Computed values

compound, space group, system, functional, remark, result
SrV2O6, C222, electrons, r2SCAN+SOC, -, largest ratio of power factor to scattering time at 300 K 9.9 ×10¹⁰ W/(m K² s); largest ratio of power factor to scattering time at 600 K 16 ×10¹⁰ W/(m K² s); largest ratio of power factor to scattering time at 900 K 17 ×10¹⁰ W/(m K² s)
monoclinic CoSb2, P21/c, holes, HSE06+SOC, -, largest ratio of power factor to scattering time at 300 K 4.4 ×10¹⁰ W/(m K² s); largest ratio of power factor to scattering time at 600 K 16 ×10¹⁰ W/(m K² s); largest ratio of power factor to scattering time at 900 K 29 ×10¹⁰ W/(m K² s)
InGeSe, R-3m, electrons, r2SCAN+SOC, "The undoped crystal's own electrons and holes change the coefficient by 10 μV/K or more up to 10¹⁸ per cm³ at 900 K, and the second set's often at heavier doping and lower temperature too. Those values hang on the gap, and on giving electrons and holes the same relaxation time. r2SCAN usually makes a gap too narrow. HSE06 gives these bands a gap of 0.71 eV", (S²σ/τ)_max at T = 600 K subject to abs(S) ≥ 100 μV/K 2.6 ×10¹⁰ W/(m K² s)
AuGa5Te8, C2, electrons, HSE06+SOC, -, largest ratio of power factor to scattering time at 300 K 3.1 ×10¹⁰ W/(m K² s); largest ratio of power factor to scattering time at 600 K 10 ×10¹⁰ W/(m K² s); largest ratio of power factor to scattering time at 900 K 19 ×10¹⁰ W/(m K² s)
stillwellite-type BaBAsO5, -, holes, HSE06+SOC, -, largest ratio of power factor to scattering time at 300 K 17 ×10¹⁰ W/(m K² s); largest ratio of power factor to scattering time at 600 K 22 ×10¹⁰ W/(m K² s); largest ratio of power factor to scattering time at 900 K 24 ×10¹⁰ W/(m K² s)
Bi14Mo5O36, C2, electrons, r2SCAN+SOC, "The electrons are so heavy that they may hop rather than move in bands, which the calculation assumes", largest ratio of power factor to scattering time at 300 K 3.3 ×10¹⁰ W/(m K² s); largest ratio of power factor to scattering time at 600 K 3.9 ×10¹⁰ W/(m K² s); largest ratio of power factor to scattering time at 900 K 3.9 ×10¹⁰ W/(m K² s)
AlV3O9, C2/c, electrons, HSE06+SOC, "The electrons are so heavy that they may hop rather than move in bands, which the calculation assumes", largest ratio of power factor to scattering time at 300 K 6.2 ×10¹⁰ W/(m K² s); largest ratio of power factor to scattering time at 600 K 7.9 ×10¹⁰ W/(m K² s); largest ratio of power factor to scattering time at 900 K 8.3 ×10¹⁰ W/(m K² s)
HfTiS4, P2/m, electrons, r2SCAN+SOC, "The undoped crystal's own electrons and holes change the coefficient by 10 μV/K or more up to 10¹⁹ per cm³ at 600 K and up to 10²⁰ at 900 K, and the second set's often at heavier doping and lower temperature too. Those values, of which some even have their sign reversed, hang on the gap, and on giving electrons and holes the same relaxation time. r2SCAN usually makes a gap too narrow. HSE06 gives these bands a gap of 1.08 eV", (S²σ/τ)_max at T = 300 K subject to abs(S) ≥ 100 μV/K 19 ×10¹⁰ W/(m K² s)
K2LiVO4, C2/m, holes, r2SCAN+SOC, "The holes are so heavy that they may hop rather than move in bands, which the calculation assumes", largest ratio of power factor to scattering time at 300 K 5.7 ×10¹⁰ W/(m K² s); largest ratio of power factor to scattering time at 600 K 9.6 ×10¹⁰ W/(m K² s); largest ratio of power factor to scattering time at 900 K 11 ×10¹⁰ W/(m K² s)
MoSBr, F-43m, holes, HSE06+SOC, "The holes are so heavy that they may hop rather than move in bands, which the calculation assumes", largest ratio of power factor to scattering time at 300 K 5.1 ×10¹⁰ W/(m K² s); largest ratio of power factor to scattering time at 600 K 5.4 ×10¹⁰ W/(m K² s); largest ratio of power factor to scattering time at 900 K 5.8 ×10¹⁰ W/(m K² s)
Bi6WO12, R-3, holes, r2SCAN+SOC, -, (S²σ/τ)_max at T = 300 K subject to abs(S) ≥ 100 μV/K 7.8 ×10¹⁰ W/(m K² s)
tausonite (SrTiO3), -, electrons, r2SCAN+SOC, -, largest ratio of power factor to scattering time at 300 K 25 ×10¹⁰ W/(m K² s); largest ratio of power factor to scattering time at 600 K 68 ×10¹⁰ W/(m K² s); largest ratio of power factor to scattering time at 900 K 110 ×10¹⁰ W/(m K² s)
InSnF3, Cm, holes, r2SCAN+SOC, -, largest ratio of power factor to scattering time at 300 K 4.8 ×10¹⁰ W/(m K² s); largest ratio of power factor to scattering time at 600 K 13 ×10¹⁰ W/(m K² s); largest ratio of power factor to scattering time at 900 K 24 ×10¹⁰ W/(m K² s)
Ag2GeTe3, Cmc2_1, holes, r2SCAN+SOC, "The undoped crystal's own electrons and holes change the coefficient by 10 μV/K or more up to 10¹⁸ per cm³ at 300 K, up to 10¹⁹ at 600 K and up to 10²⁰ at 900 K, and the second set's often at heavier doping and lower temperature too. Those values, of which some even have their sign reversed, hang on the gap, and on giving electrons and holes the same relaxation time. r2SCAN usually makes a gap too narrow. HSE06 gives these bands a gap of 0.44 eV", largest ratio of power factor to scattering time at 300 K 4.7 ×10¹⁰ W/(m K² s); largest ratio of power factor to scattering time at 600 K 14 ×10¹⁰ W/(m K² s); largest ratio of power factor to scattering time at 900 K 23 ×10¹⁰ W/(m K² s)
MgGa2TeO6, C2/c, electrons, HSE06+SOC, -, largest ratio of power factor to scattering time at 300 K 6.5 ×10¹⁰ W/(m K² s); largest ratio of power factor to scattering time at 600 K 16 ×10¹⁰ W/(m K² s); largest ratio of power factor to scattering time at 900 K 23 ×10¹⁰ W/(m K² s)
RhSbS4, C2/m, holes, r2SCAN+SOC, "The undoped crystal's own electrons and holes change the coefficient by 10 μV/K or more up to 10¹⁸ per cm³ at 900 K, and the second set's often at heavier doping and lower temperature too. Those values hang on the gap, and on giving electrons and holes the same relaxation time. r2SCAN usually makes a gap too narrow. HSE06 gives these bands a gap of 1.69 eV", largest ratio of power factor to scattering time at 300 K 36 ×10¹⁰ W/(m K² s); largest ratio of power factor to scattering time at 600 K 61 ×10¹⁰ W/(m K² s); largest ratio of power factor to scattering time at 900 K 72 ×10¹⁰ W/(m K² s)
K3VO2(SO4)2, P2_1, electrons, r2SCAN+SOC, "The electrons are so heavy that they may hop rather than move in bands, which the calculation assumes", largest ratio of power factor to scattering time at 300 K 0.30 ×10¹⁰ W/(m K² s); largest ratio of power factor to scattering time at 600 K 0.39 ×10¹⁰ W/(m K² s); largest ratio of power factor to scattering time at 900 K 0.39 ×10¹⁰ W/(m K² s)
NdPdAs, P6_3/mmc, holes, r2SCAN+SOC, "The undoped crystal's own electrons and holes change the coefficient by 10 μV/K or more up to 10²⁰ per cm³ at 300 K, up to 10²¹ at 600 K and up to 10²¹ at 900 K, and the second set's often at heavier doping and lower temperature too. Those values, of which some even have their sign reversed, hang on the overlap, and on giving electrons and holes the same relaxation time. r2SCAN can close a real gap. In the DFT code and without spin-orbit coupling, HSE06 gives these bands no gap", largest ratio of power factor to scattering time at 300 K 0.81 ×10¹⁰ W/(m K² s); largest ratio of power factor to scattering time at 600 K 1.9 ×10¹⁰ W/(m K² s); largest ratio of power factor to scattering time at 900 K 2.3 ×10¹⁰ W/(m K² s)
Cs2Pt3Se4, Fmmm, electrons, r2SCAN+SOC, -, largest ratio of power factor to scattering time at 300 K 22 ×10¹⁰ W/(m K² s); largest ratio of power factor to scattering time at 600 K 35 ×10¹⁰ W/(m K² s); largest ratio of power factor to scattering time at 900 K 38 ×10¹⁰ W/(m K² s)
BaAl4O7, C2/c, electrons, r2SCAN+SOC, -, largest ratio of power factor to scattering time at 300 K 2.7 ×10¹⁰ W/(m K² s); largest ratio of power factor to scattering time at 600 K 7.6 ×10¹⁰ W/(m K² s); largest ratio of power factor to scattering time at 900 K 14 ×10¹⁰ W/(m K² s)
zabuyelite (Li2CO3), C2/c, holes, r2SCAN+SOC, "The holes are so heavy that they may hop rather than move in bands, which the calculation assumes", largest ratio of power factor to scattering time at 300 K 20 ×10¹⁰ W/(m K² s); largest ratio of power factor to scattering time at 600 K 22 ×10¹⁰ W/(m K² s); largest ratio of power factor to scattering time at 900 K 20 ×10¹⁰ W/(m K² s)
Sr2(CN2)Cl2, C2/m, holes, r2SCAN+SOC, -, largest ratio of power factor to scattering time at 300 K 22 ×10¹⁰ W/(m K² s); largest ratio of power factor to scattering time at 600 K 29 ×10¹⁰ W/(m K² s); largest ratio of power factor to scattering time at 900 K 28 ×10¹⁰ W/(m K² s)
In2Te2Se, Cc, holes, HSE06+SOC, -, largest ratio of power factor to scattering time at 300 K 5.8 ×10¹⁰ W/(m K² s); largest ratio of power factor to scattering time at 600 K 17 ×10¹⁰ W/(m K² s); largest ratio of power factor to scattering time at 900 K 28 ×10¹⁰ W/(m K² s)
Mg2Sn2As3P, C2, holes, HSE06+SOC, -, (S²σ/τ)_max at T = 300 K subject to abs(S) ≥ 100 μV/K 7.6 ×10¹⁰ W/(m K² s); (S²σ/τ)_max at T = 600 K subject to abs(S) ≥ 100 μV/K 31 ×10¹⁰ W/(m K² s)
CaZrO3, R3c, holes, r2SCAN+SOC, -, largest ratio of power factor to scattering time at 300 K 31 ×10¹⁰ W/(m K² s); largest ratio of power factor to scattering time at 600 K 35 ×10¹⁰ W/(m K² s); largest ratio of power factor to scattering time at 900 K 37 ×10¹⁰ W/(m K² s)
Ba3GeO4, Pmn21, holes, r2SCAN+SOC, -, largest ratio of power factor to scattering time at 300 K 12 ×10¹⁰ W/(m K² s); largest ratio of power factor to scattering time at 600 K 35 ×10¹⁰ W/(m K² s); largest ratio of power factor to scattering time at 900 K 53 ×10¹⁰ W/(m K² s)
Sr2Ca2Bi2S, I4/mmm, electrons, r2SCAN+SOC, "The undoped crystal's own electrons and holes change the coefficient by 10 μV/K or more up to 10¹⁸ per cm³ at 900 K, and the second set's often at heavier doping and lower temperature too. Those values hang on the gap, and on giving electrons and holes the same relaxation time. r2SCAN usually makes a gap too narrow", (S²σ/τ)_max at T = 300 K subject to abs(S) ≥ 100 μV/K 2.7 ×10¹⁰ W/(m K² s); (S²σ/τ)_max at T = 600 K subject to abs(S) ≥ 100 μV/K 16 ×10¹⁰ W/(m K² s)
Sr3Sc2TeO9, P-3m1, holes, HSE06+SOC, -, largest ratio of power factor to scattering time at 300 K 19 ×10¹⁰ W/(m K² s); largest ratio of power factor to scattering time at 600 K 43 ×10¹⁰ W/(m K² s); largest ratio of power factor to scattering time at 900 K 58 ×10¹⁰ W/(m K² s)
La2AgGaS5, Cmc2_1, holes, r2SCAN+SOC, "The undoped crystal's own electrons and holes change the coefficient by 10 μV/K or more up to 10¹⁸ per cm³ at 900 K, and the second set's often at heavier doping and lower temperature too. Those values hang on the gap, and on giving electrons and holes the same relaxation time. r2SCAN usually makes a gap too narrow. HSE06 gives these bands a gap of 2.11 eV", largest ratio of power factor to scattering time at 300 K 14 ×10¹⁰ W/(m K² s); largest ratio of power factor to scattering time at 600 K 21 ×10¹⁰ W/(m K² s); largest ratio of power factor to scattering time at 900 K 23 ×10¹⁰ W/(m K² s)
CsNaTe, P4/nmm, electrons, HSE06+SOC, -, (S²σ/τ)_max at T = 600 K subject to abs(S) ≥ 100 μV/K 5.4 ×10¹⁰ W/(m K² s); (S²σ/τ)_max at T = 900 K subject to abs(S) ≥ 100 μV/K 13 ×10¹⁰ W/(m K² s)
Ba5Bi2O2, P4/mmm, holes, r2SCAN+SOC, "The undoped crystal's own electrons and holes change the coefficient by 10 μV/K or more up to 10¹⁸ per cm³ at 300 K, up to 10¹⁹ at 600 K and up to 10¹⁹ at 900 K, and the second set's often at heavier doping and lower temperature too. Those values hang on the gap, and on giving electrons and holes the same relaxation time. r2SCAN usually makes a gap too narrow. HSE06 gives these bands a gap of 0.16 eV", largest ratio of power factor to scattering time at 300 K 2.3 ×10¹⁰ W/(m K² s); largest ratio of power factor to scattering time at 600 K 7.8 ×10¹⁰ W/(m K² s); largest ratio of power factor to scattering time at 900 K 14 ×10¹⁰ W/(m K² s)
Ba2ZnZrS5, Cmc2_1, holes, HSE06+SOC, -, largest ratio of power factor to scattering time at 300 K 7.2 ×10¹⁰ W/(m K² s); largest ratio of power factor to scattering time at 900 K 22 ×10¹⁰ W/(m K² s)